DFT results

Q: What does an estimate of Eu²⁺'s light (r2SCAN+U ΔSCF and a learned potential's force constants, scaled to measurement) give for monoclinic AlSrSiN₃ (Cc)?
A: The estimated Eu²⁺ 5d–4f emission energy is 2.16 eV.